First-principles data

r2SCAN+rVV10 predicts that C2H2O4 [P21/c] has a distance to the convex hull of 93 meV atom⁻¹, a cohesive energy of the solid of 5.02 eV atom⁻¹ and a density ρ of 2.09 g/cm3. DFT (r2SCAN) gives triclinic InGa7O12 [No. 2] a distance to the convex hull of 7 meV atom⁻¹, a cohesive energy of the solid of 4.87 eV atom⁻¹ and a density ρ of 6.04 g/cm3. r2SCAN+rVV10 gives rhombohedral CsSmSe2 [No. 166] (remark: 4f levels left out) a distance to the convex hull of 0.0 meV atom⁻¹ and a density ρ of 5.52 g/cm3. r2SCAN+rVV10 predicts that monoclinic Tl6I5Br [No. 12] has a distance to the convex hull of 25 meV atom⁻¹, a cohesive energy of the solid of 2.64 eV atom⁻¹, a density ρ of 6.57 g/cm3 and a formation energy per atom including spin-orbit coupling of -0.654 eV atom⁻¹. r2SCAN+rVV10 gives monoclinic C20H10Br2O5 [No. 9] a distance to the convex hull of 397 meV atom⁻¹, a cohesive energy of the solid of 5.33 eV atom⁻¹ and a density ρ of 1.96 g/cm3. DFT (r2SCAN) gives TlPbF3 [R3c] a distance to the convex hull of 26 meV atom⁻¹, a cohesive energy of the solid of 3.77 eV atom⁻¹, a density ρ of 7.86 g/cm3 and a formation energy per atom including spin-orbit coupling of -2.153 eV atom⁻¹. r2SCAN+rVV10 gives monoclinic Rb2HoBiSe4 [No. 10] (remark: 4f levels left out) a distance to the convex hull of 1 meV atom⁻¹, a density ρ of 5.82 g/cm3 and a formation energy per atom including spin-orbit coupling of -1.441 eV atom⁻¹. r2SCAN+U+rVV10 gives rhombohedral Tl2CaMnI6 [No. 146] a distance to the convex hull of 61 meV atom⁻¹, a density ρ of 5.33 g/cm3 and a formation energy per atom including spin-orbit coupling of -0.998 eV atom⁻¹. r2SCAN+rVV10 gives trigonal KYMgBr6 [No. 163] a distance to the convex hull of 21 meV atom⁻¹, a cohesive energy of the solid of 3.73 eV atom⁻¹ and a density ρ of 3.51 g/cm3. r2SCAN+rVV10 gives C15H14BrNO [P-1] a distance to the convex hull of 234 meV atom⁻¹, a cohesive energy of the solid of 4.98 eV atom⁻¹ and a density ρ of 1.65 g/cm3. DFT (r2SCAN) predicts that orthorhombic Sc3GaO6 [No. 36] has a distance to the convex hull of 61 meV atom⁻¹, a cohesive energy of the solid of 6.55 eV atom⁻¹ and a density ρ of 4.52 g/cm3. DFT (r2SCAN) gives monoclinic SrNbSi2O7 [No. 5] a distance to the convex hull of 65 meV atom⁻¹, a cohesive energy of the solid of 6.42 eV atom⁻¹ and a density ρ of 4.18 g/cm3.